Simulation summary

Compound & Space group & Functional & Result \\
\hline
Zr2V2C3 & R-3m & r2SCAN & conventional cell volume (hexagonal axes, Z = 3) 257.5 Å³ \\
MnSiO3 & P21/c & B3LYP & conventional cell volume 486.0 Å³; number of formula units Z 8; volume per atom 12.15 Å³ \\
ScGaNb2O8 & P-1 & r2SCAN & conventional cell volume (Z = 2) 267.8 Å³ \\
BaAs & P-6m2 & PET-OMAD-S (machine-learned potential) & conventional cell volume 139.1 Å³; number of formula units Z 2 \\
Ti & Fm-3m & MEAM (force field) & conventional cell volume 70.60 Å³; number of atoms in the cell 4; volume per atom 17.65 Å³ \\
RhF4 & Fdd2 & r2SCAN & conventional cell volume 502.4 Å³; number of formula units Z 8 \\
U2Ir2Sn & P4/mbm & PET-OMat-S (machine-learned potential) & conventional cell volume (Z = 2) 209.0 Å³; volume per atom 20.90 Å³ \\
Co3Ge & P6_3/mmc & PET-OMat-S (machine-learned potential) & conventional cell volume 90.76 Å³; number of formula units Z 2 \\